compound  space group  case  method  result  observed
CsSe2Y  P6_3/mmc, #194  -  r2SCAN meta-GGA  volume per atom 32.5 Å³/atom  -
Cs2MnSe2  Ibam, #72  -  DFT-LDA  electron effective mass 7.62 m_0  -
T2-Al2C2Mg  -  (11-20) biaxial strain, ε = -1.6%  DFT (PBEsol)  speed of sound (longitudinal, polycrystalline) 9.754 km s⁻¹; speed of sound (shear waves, polycrystal) 5.830 km s⁻¹; θ_D from the mean sound velocity 861.1 K  -
SiTiY  P4/nmm, #129  -  r2SCAN meta-GGA  density ρ 4.41 g/cm^3; formation energy ΔE_cp relative to the most competing phases -35 meV per atom; E_coh 5.23 eV/atom  -
Al2CoNi  P4/mmm, #123  -  r2SCAN meta-GGA  density ρ 6.14 g/cm^3; formation energy ΔE_cp relative to the most competing phases -3 meV per atom; E_coh 4.75 eV/atom; Fermi-level density of states 0.33 per eV per atom  -
Ti  P6/mmm, #191  under uniaxial strain of -1% in the [1-100] direction  DFT (PBEsol)  electron-phonon interaction constant lambda 0.481; electron mean free path at 300 K 3.196 nm  unstrained Ti (hcp, P63/mmc): electron–phonon coupling constant = 0.38
wurtzite ZnO  P63mc  at 4 GPa  HSE06@PBE  theoretical min. direct gap 2.647 eV  ZnO (wurtzite, P63mc) at ambient pressure: band gap = 3.35 eV (300 K, direct)
AuCu3-type ScIn3  Pm-3m  -  r2SCAN meta-GGA  electron-phonon interaction constant lambda 0.538; electron mean free path at 300 K 8.409 nm  -
Bi2MnO6Sr2  Imm2, #44  -  r2SCAN meta-GGA  net spin moment 0.00 μB/atom  -
Pt4RbSi4  I4/m, #87  -  r2SCAN meta-GGA  ⟨σ_abs⟩/V over the 700–1350 nm band for a small sphere in H₂O 3.2 μm² per μm³; ⟨σ_abs⟩/V over the 400–700 nm band for a small sphere in H₂O 6.5 μm² per μm³  -
BaTeF6  Fdd2  -  r2SCAN meta-GGA  formation energy per atom -3.02 eV/atom  -
LuAuSe2  Pnnm  -  DFT (PBE)  density ρ 8.79 g/cm^3; formation energy ΔE_cp relative to the most competing phases 91 meV per atom; E_coh 4.19 eV/atom  -